rhombohedral TaSe2 (R-3m) by rev-vdW-DF2 => volume of the unit cell (hexagonal axes, 9 atoms) 200.5 Å³
Sr2ScWS3O3 (Cm) by OFR2 => volume of the unit cell (20 atoms) 352.6 Å³, volume per atom 17.63 Å³
CuAu-type CuInSe2 by DFT-PBEsol => volume of the unit cell 96.57 Å³, number of formula units Z 1, volume per atom 24.14 Å³
Cs2Se (Fm-3m) by PET-OMat-S (machine-learned potential) => volume of the unit cell 618.5 Å³, number of atoms in the cell 12, volume per atom 51.54 Å³
tetragonal WFe3Si2 (P4/mmm) by SevenNet-l3i5 (machine-learned potential) => volume of the unit cell (Z = 1) 70.60 Å³
monoclinic CsRbBe2As2 (Cm) by r²SCAN+rVV10 => volume of the unit cell 328.3 Å³, number of formula units Z 2
W14TaMo (I-42m) by DFT-PBEsol => volume of the unit cell (Z = 2) 512.7 Å³
pyrite-type PtAs2 by DFT (LDA) => volume of the unit cell (Z = 4) 209.9 Å³
orthorhombic WPt5Pd2 (Fmmm) by DFT-PBEsol => volume of the unit cell 474.7 Å³, number of atoms in the cell 32
tetragonal WRuNi2 (I-4m2) by HISS => volume of the unit cell (8 atoms) 98.18 Å³
trigonal HfV2C2Si (P3m1) by DFT-PBE => volume of the unit cell (6 atoms) 73.08 Å³
tetragonal Ag2Sn (I4/mmm) by DFT-r2SCAN => volume of the unit cell (Z = 2) 119.6 Å³
hexagonal HoRu3B2 (P6/mmm) by DFT-r2SCAN => volume of the unit cell 77.82 Å³, number of atoms in the cell 6
monoclinic FeCo3B4 (Pm) by DFT-r2SCAN => volume of the unit cell (Z = 1) 61.36 Å³
tetragonal Y3Lu3Ru4In2 (I4/mmm) by DFT-r2SCAN => volume of the unit cell 508.3 Å³, number of formula units Z 2
Ni5SiAs (P4/mmm) by DFT (LDA) => volume of the unit cell 78.46 Å³, number of formula units Z 1, volume per atom 11.21 Å³